{"compound": "CaMn₂P₂", "space_group": "P3̄m1, #164", "method": "DFT (r2SCAN)", "isochoric heat capacity (50 K) [J/(mol K)]": 21.5, "isochoric heat capacity (100 K) [J/(mol K)]": 63.5, "isochoric heat capacity (200 K) [J/(mol K)]": 102.0, "isochoric heat capacity (298 K) [J/(mol K)]": 113.5, "isochoric heat capacity (600 K) [J/(mol K)]": 122.0, "isochoric heat capacity (1000 K) [J/(mol K)]": 123.5}
{"compound": "ZnIn", "space_group": "P2₁/m, #11", "method": "DFT (r2SCAN)", "energy above hull [meV/atom]": 48, "cohesive energy [eV/atom]": 1.90, "states at Fermi level [per eV per atom]": 0.31, "unenhanced Sommerfeld coefficient [mJ/(mol K²)]": 1.44, "density [g/cm³]": 7.20}
{"compound": "tetragonal dimagnesium cobalt pentahydride (Mg2CoH5)", "method": "DFT (r2SCAN)", "vibrational entropy (50 K) [J/(mol K)]": 3.2, "vibrational entropy (100 K) [J/(mol K)]": 19.2, "vibrational entropy (200 K) [J/(mol K)]": 59.2, "vibrational entropy (298 K) [J/(mol K)]": 94.4, "vibrational entropy (600 K) [J/(mol K)]": 181.6, "vibrational entropy (1000 K) [J/(mol K)]": 263.2}
{"compound": "CaAg2ZnF8", "space_group": "P-1", "method": "DFT (r2SCAN)", "vibrational entropy (50 K) [J/(mol K)]": 37, "vibrational entropy (100 K) [J/(mol K)]": 110, "vibrational entropy (200 K) [J/(mol K)]": 245, "vibrational entropy (298 K) [J/(mol K)]": 344, "vibrational entropy (600 K) [J/(mol K)]": 540, "vibrational entropy (1000 K) [J/(mol K)]": 690}